At the PBE level, RbAg3Br4 [Pm-3m] shows a unit cell volume (8 atoms) of 232.9 Å³ and a volume per atom of 29.11 Å³.
According to r2SCAN, trimanganese silicide (Mn3Si) [I4/mmm] has a unit cell volume (Z = 2) of 96.24 Å³.
According to PBE, Ru11Mo [Pmm2] has a unit cell volume (Z = 1) of 167.0 Å³ and a volume per atom of 13.92 Å³.
According to r2SCAN, Hg2Be4S3Se3 [P3m1] has a unit cell volume of 232.4 Å³ and a number of formula units Z of 1.
According to LDA, NbTaO4 [Cm] has a unit cell volume of 140.5 Å³ and a number of formula units Z of 2.
According to r2SCAN, bismuth oxide (Bi2O3) [R-3m] has a unit cell volume (hexagonal axes, Z = 3) of 260.1 Å³.
According to HSE06+D3, AgH4WNO4 [I-4] has a unit cell volume of 308.3 Å³ and a number of formula units Z of 2.
At the r2SCANh level, Lu2ZnHfO6 [Ibca] shows a unit cell volume (Z = 8) of 1029 Å³.
At the SevenNet-l3i5+D3(BJ) (machine-learned potential) level, InAl3O6 [R3] shows a unit cell volume (hexagonal axes) of 286.5 Å³, a number of atoms in the cell of 30 and a volume per atom of 9.551 Å³.
According to rev-vdW-DF2, Lu2CuAl3 [P3m1] has a unit cell volume of 115.3 Å³ and a number of atoms in the cell of 6.
At the PET-OMat-S (machine-learned potential) level, Ge4SO7 [R3] shows a unit cell volume (hexagonal axes) of 377.1 Å³, a number of atoms in the cell of 36 and a volume per atom of 10.48 Å³.
According to r2SCAN+U, rubidium tetrafluoroferrate(III) (RbFeF4) [Pmmn] has a unit cell volume (24 atoms) of 366.7 Å³ and a volume per atom of 15.28 Å³.
At the TM level, Ca2PdPt3 [R-3m] shows a unit cell volume (hexagonal axes, 18 atoms) of 332.5 Å³ and a volume per atom of 18.47 Å³.
At the MACE-MPA-0 (machine-learned potential) level, HfTaCN [P4/mmm] shows a unit cell volume of 45.91 Å³, a number of atoms in the cell of 4 and a volume per atom of 11.48 Å³.
At the r2SCAN+rVV10 level, C10H9I3N2 [P-1] shows a unit cell volume (Z = 2) of 658.6 Å³.
At the r2SCAN level, Mg3SiS4I2 [C2] shows a unit cell volume of 544.4 Å³ and a number of atoms in the cell of 20.
At the r2SCAN+rVV10 level, PtCr2Se6 [P-31m] shows a unit cell volume (9 atoms) of 186.2 Å³.
According to PBEsol, Hg2TeS [P-4m2] has a unit cell volume of 119.6 Å³ and a number of atoms in the cell of 4.
According to HSE06, AgMnO2 [C2/m] (remark: not the ground state) has a unit cell volume (Z = 2) of 101.7 Å³.
According to r2SCAN+rVV10, RbKNa2Bi2Si2O7(CO3)2 [P-1] has a unit cell volume of 635.3 Å³, a number of atoms in the cell of 46 and a volume per atom of 13.81 Å³.
At the PBEsol level, SrGaSb [P3m1] shows a unit cell volume (Z = 1) of 85.24 Å³.
According to r2SCAN, HfPd [Cmcm] has a unit cell volume (Z = 4) of 147.8 Å³.
At the r2SCAN level, PdCu2Al [P4/mmm] shows a unit cell volume (4 atoms) of 51.67 Å³ and a volume per atom of 12.92 Å³.
According to r2SCAN, Mo2C [Pbcn] has a unit cell volume (Z = 4) of 148.9 Å³.
According to PBEsol, KNaS [P63/mmc] has a unit cell volume (6 atoms) of 149.0 Å³ and a volume per atom of 24.83 Å³.
At the PBEsol level, NaBiNb2O6 [Fm-3m] shows a unit cell volume (Z = 4) of 508.8 Å³.
At the r2SCAN level, Hf3ZrBi2As2 [P3m1] shows a unit cell volume of 180.7 Å³ and a number of formula units Z of 1.
According to PBEsol, BAl2N2As [P3m1] has a unit cell volume of 140.3 Å³, a number of formula units Z of 2 and a volume per atom of 11.69 Å³.
At the vdW-DF3-opt2 level, BaMg2P2O8 [P-3] shows a unit cell volume (Z = 1) of 200.9 Å³.
At the MACE-MPA-0 (machine-learned potential) level, Re3PtS4Te4 [R3m] shows a unit cell volume (hexagonal axes, Z = 3) of 834.4 Å³.
According to PET-OMAD-S (machine-learned potential), HfZrSi2 [Pmc21] has a unit cell volume of 136.0 Å³ and a number of formula units Z of 2.
According to rVV10, InGaTe3 [Cmc21] has a unit cell volume of 669.4 Å³, a number of formula units Z of 4 and a volume per atom of 33.47 Å³.